crystal, space group, method, result, measured
V2CrGa, No. 131, r²SCAN with spin–orbit coupling, MCA constant 0.15 MJ/m³; magneto-crystalline anisotropy energy E_MCA 0.017 meV per magnetic atom, -
CoRu4Ir, No. 38, r²SCAN with spin–orbit coupling, MCA constant 0.15 MJ/m³; magneto-crystalline anisotropy energy E_MCA 0.075 meV per magnetic atom, -
MnSn5Br12, C2/m, r²SCAN with spin–orbit coupling, MCA constant 0.0002 MJ/m³; magneto-crystalline anisotropy energy E_MCA 0.0006 meV per magnetic atom; spin magnetisation 0.10 T, -
LaMnCoP2, No. 119, r²SCAN with spin–orbit coupling, MCA constant 0.67 MJ/m³, -
HfNb2Co9, No. 166, r²SCAN with spin–orbit coupling, MCA constant 2.88 MJ/m³; magneto-crystalline anisotropy energy E_MCA 0.31 meV per magnetic atom; magnetic anisotropy field H_K 7.0 T; magnetic hardness parameter √(K/(μ₀M_s²)) 1.83; upper limit of the energy product 214 kJ/m³; spin magnetisation 1.04 T, -
Nb2Co7, No. 69, r²SCAN with spin–orbit coupling, MCA constant 0.60 MJ/m³; magneto-crystalline anisotropy energy E_MCA 0.059 meV per magnetic atom; magnetic anisotropy field H_K 1.5 T; magnetic hardness parameter √(K/(μ₀M_s²)) 0.84; upper limit of the energy product 214 kJ/m³; spin magnetisation 1.04 T, -
MnVO4, No. 12, r²SCAN with spin–orbit coupling, MCA constant 1.28 MJ/m³; magneto-crystalline anisotropy energy E_MCA 0.57 meV per magnetic atom, -
CaFe4Si6, No. 121, r²SCAN with spin–orbit coupling, MCA constant 0.27 MJ/m³; magneto-crystalline anisotropy energy E_MCA 0.064 meV per magnetic atom, -
FeCo4Al, C2/m, r²SCAN with spin–orbit coupling, MCA constant 0.39 MJ/m³; magneto-crystalline anisotropy energy E_MCA 0.033 meV per magnetic atom; magnetic anisotropy field H_K 0.60 T; magnetic hardness parameter √(K/(μ₀M_s²)) 0.43; upper limit of the energy product 498 kJ/m³; spin magnetisation 1.64 T, -
LaFe2Al2B, No. 123, r²SCAN with spin–orbit coupling, MCA constant 0.62 MJ/m³, -
MnAuSe2, Ibam, r²SCAN with spin–orbit coupling, MCA constant 2.20 MJ/m³; magneto-crystalline anisotropy energy E_MCA 1.3 meV per magnetic atom, -
LiMnBr3, No. 11, r²SCAN with spin–orbit coupling, MCA constant 0.13 MJ/m³; magneto-crystalline anisotropy energy E_MCA 0.10 meV per magnetic atom, -
MnRh4Ga3, No. 166, r²SCAN with spin–orbit coupling, MCA constant -0.38 MJ/m³; magneto-crystalline anisotropy energy E_MCA -0.26 meV per magnetic atom; spin magnetisation 0.50 T, -
MnSnRuO6, No. 102, r²SCAN with spin–orbit coupling, MCA constant 3.24 MJ/m³; spin magnetisation 0.12 T, -
CrPt6Ag, P4/mmm, r²SCAN with spin–orbit coupling, MCA constant -5.30 MJ/m³; magneto-crystalline anisotropy energy E_MCA -4.0 meV per magnetic atom, -
Ti2VRh, No. 123, r²SCAN with spin–orbit coupling, MCA constant -0.11 MJ/m³; magneto-crystalline anisotropy energy E_MCA -0.040 meV per magnetic atom, -
FeCo4, No. 12, r²SCAN with spin–orbit coupling, MCA constant 0.078 MJ/m³; magneto-crystalline anisotropy energy E_MCA 0.0054 meV per magnetic atom; magnetic anisotropy field H_K 0.089 T; magnetic hardness parameter √(K/(μ₀M_s²)) 0.14; upper limit of the energy product 150 kJ/m³; spin magnetisation 2.20 T, Fe0.2Co0.8 (alloy): saturation moment per atom = 1.95 μB
NiAs-type MnSb, P63/mmc, r²SCAN with spin–orbit coupling, MCA constant -0.23 MJ/m³; magneto-crystalline anisotropy energy E_MCA -0.063 meV per magnetic atom; spin magnetisation 1.00 T, saturation magnetisation = 0.892 T (hexagonal)
MnRh4Zn3, Pmmm, r²SCAN with spin–orbit coupling, MCA constant 0.29 MJ/m³; magnetic anisotropy field H_K 1.7 T; magnetic hardness parameter √(K/(μ₀M_s²)) 1.42; upper limit of the energy product 36 kJ/m³; spin magnetisation 0.43 T, -
Sn3VBr8, R-3m, r²SCAN with spin–orbit coupling, MCA constant 0.0090 MJ/m³; magneto-crystalline anisotropy energy E_MCA 0.022 meV per magnetic atom, -
Mn, No. 229, r²SCAN with spin–orbit coupling, MCA constant 0.030 MJ/m³; magneto-crystalline anisotropy energy E_MCA 0.0028 meV per magnetic atom, -
Zr2Mn2Si2C, No. 12, r²SCAN with spin–orbit coupling, MCA constant 0.54 MJ/m³; magneto-crystalline anisotropy energy E_MCA 0.17 meV per magnetic atom, -
VCr2Si6, C222, r²SCAN with spin–orbit coupling, MCA constant 0.013 MJ/m³; magneto-crystalline anisotropy energy E_MCA 0.0044 meV per magnetic atom; spin magnetisation 0.11 T, -
MnN, No. 59, r²SCAN with spin–orbit coupling, MCA constant 1.51 MJ/m³; magneto-crystalline anisotropy energy E_MCA 0.22 meV per magnetic atom, -
CaFe2B6, No. 71, r²SCAN with spin–orbit coupling, MCA constant 0.42 MJ/m³; magneto-crystalline anisotropy energy E_MCA 0.10 meV per magnetic atom, -
Mn6C2N, No. 162, r²SCAN with spin–orbit coupling, MCA constant 0.92 MJ/m³; magneto-crystalline anisotropy energy E_MCA 0.088 meV per magnetic atom; magnetic anisotropy field H_K 1.2 T; magnetic hardness parameter √(K/(μ₀M_s²)) 0.55; upper limit of the energy product 768 kJ/m³; spin magnetisation 1.97 T, -
Fe2IrZn, No. 123, r²SCAN with spin–orbit coupling, MCA constant 4.77 MJ/m³; magneto-crystalline anisotropy energy E_MCA 0.77 meV per magnetic atom; magnetic anisotropy field H_K 8.4 T; magnetic hardness parameter √(K/(μ₀M_s²)) 1.71; upper limit of the energy product 410 kJ/m³; spin magnetisation 1.44 T, -
Lu2MnO2Se2, No. 115, r²SCAN with spin–orbit coupling, MCA constant -0.15 MJ/m³; magneto-crystalline anisotropy energy E_MCA -0.12 meV per magnetic atom, -
Mn2PdPt9, No. 123, r²SCAN with spin–orbit coupling, MCA constant -1.96 MJ/m³; magneto-crystalline anisotropy energy E_MCA -1.1 meV per magnetic atom, -
Tl2TcBr2Cl4, No. 139, r²SCAN with spin–orbit coupling, MCA constant -0.54 MJ/m³; magneto-crystalline anisotropy energy E_MCA -0.82 meV per magnetic atom, -
V4Ru3Rh, No. 123, r²SCAN with spin–orbit coupling, MCA constant 0.26 MJ/m³; magneto-crystalline anisotropy energy E_MCA 0.044 meV per magnetic atom, -
VCr6Mn2, C2/m, r²SCAN with spin–orbit coupling, MCA constant 0.56 MJ/m³; magneto-crystalline anisotropy energy E_MCA 0.051 meV per magnetic atom, -